Computed values

| compound | symmetry | system | theory | lattice thermal conductivity in r2SCAN with dispersion forces at 300 K in the best direction [W/(m K)] | mean lattice thermal conductivity with one isotope of each element at 300 K by the Boltzmann equation in r2SCAN [W/(m K)] | share of the heat-carrying phonons' scattering that is by four-phonon collisions at 300 K by the Boltzmann equation in r2SCAN [%] | free path beyond which half of the heat is carried at 300 K by the Boltzmann equation in r2SCAN [nm] | lattice thermal conductivity along a at 300 K by the Boltzmann equation in r2SCAN [W/(m K)] | lattice thermal conductivity along b at 300 K by the Boltzmann equation in r2SCAN [W/(m K)] |
|---|---|---|---|---|---|---|---|---|---|
| WSeS | P-6m2 | temperature: 300 | r2SCAN+rVV10 | 108.4 | 89.07 | 4.0 | 284.7 | 108.37 | 108.37 |